First-principles data

Crystal	Symmetry	Case	Theory	Remark	Result
orthorhombic Ba1 In1 Sn1 Sr1	Amm2	-	DFT (r2SCAN)	metallic, and in good metals electrons carry most of the heat	bulk-to-shear modulus ratio 1.49; speed of longitudinal sound waves 3.36 km/s; v<sub>t</sub> 2.00 km/s; average acoustic velocity 2.22 km/s; Debye temp. 196 K; κ<sub>ph</sub>,min 0.36 W/(m·K)
Rb2GeF6	P-3m1	-	DFT (r2SCAN)	-	m<sub>e</sub>* (DOS) 0.61 mₑ; electron effective density of states (Nc) at room temperature 1.2e+19 cm⁻³; gap to the next-higher conduction band 3.46 eV; m<sub>h</sub>* 23 mₑ; effective hole mass for density of states calculations 36 mₑ; effective density of states in the valence band at room temperature 5.4e+21 cm⁻³
tetragonal Al2 Co1 Mn1	I4/mmm	(112) facet	DFT (r2SCAN)	-	workfunction 4.62 eV
tetragonal ordered Mg<sub>0.25</sub>Cd<sub>0.75</sub>Te	I-42m	(001) facet, terminated by a half layer of Cd over 2 Te, from the bulk band edges	hybrid DFT (HSE06)	-	surface ionization potential 5.75 eV
tetragonal Pd1 Ta1	P4/nmm	uniaxial [100] strain of +1.6%, laterally clamped	hybrid DFT (HSE06)	-	density of states within about 0.2 eV of the Fermi energy 0.368 states/eV per atom; average electron speed at the Fermi level 5.962 10⁵ m/s; energy difference ΔE with respect to the unstrained lattice 3.982 meV per atom; applied uniaxial stress (σ > 0 for tension) 4.721 GPa
cubic Al7 Au16 Zr6	Fm-3m	-	DFT (r2SCAN)	-	shear modulus 59.4 GPa; E 156 GPa; Poisson's ratio 0.32; mass per unit volume 12.6 g/cm3; K 143 GPa; universal anisotropy factor A<sub>U</sub> 0.01
monoclinic ordered NbSe<sub>0.75</sub>S<sub>1.25</sub>	Cm	-	r2SCAN+rVV10	-	average volume per atom 20.6 Å³ per atom
monoclinic Bi1 Cr2 Ga1 S6	P2<sub>1</sub>/m	-	DFT (r2SCAN)	-	Bader volume averaged over Bi sites 21.9 Å^3; Bader volume averaged over Ga sites 12.5 Å^3; Bader volume averaged over Cr sites 9.9 Å^3; Bader volume averaged over S sites 25.1 Å^3
Ba6Co11Ga2O26	P-3m1	-	r2SCAN+U	-	μ<sub>0M</sub> 0.15 T
P-62m TaN(10-10) on C2/m Sb2AsS2(20-1)	-	-	r2SCAN+rVV10	-	minimum distance across the interface d<sub>min</sub> 2.37 Å; interface dipole -0.69 eV
orthorhombic Co13 Pt3	Imm2	-	DFT (r2SCAN)	-	mass per unit volume 11.99 g/cm3; formation energy with respect to competing phases 27 meV per atom; atomization energy per atom 4.97 eV atom⁻¹; N(E<sub>F</sub>) 0.68 per eV per atom
orthorhombic Ge2 La6 Sn1	Immm	119Sn Mössbauer parameters	DFT (r2SCAN)	-	average isomer shift relative to CaSnO<sub>3</sub> or SnO<sub>2</sub> 1.87 mm/s
orthorhombic As1 Ba2 In1 S5	Cmc2<sub>1</sub>	-	r2SCAN+SOC	-	undoped Seebeck coefficient at 900 K -168 μV/K
monoclinic Fe5 Si1	C2/m	-	DFT (r2SCAN)	-	average QTAIM charge of Fe 0.05 e; average QTAIM charge of Si -0.24 e
triclinic Fe1 O7 P2 Zn1	P-1	-	r2SCAN+U	-	oxygen 2p occupation number per atom 5.0; O 2p-band center vs. VBM (occupied states) -4.55 eV
α-Ga<sub>2</sub>O<sub>3</sub>(0001) with a PdZn overlayer	-	-	DFT (r2SCAN)	-	interfacial energy 1.55 J m⁻²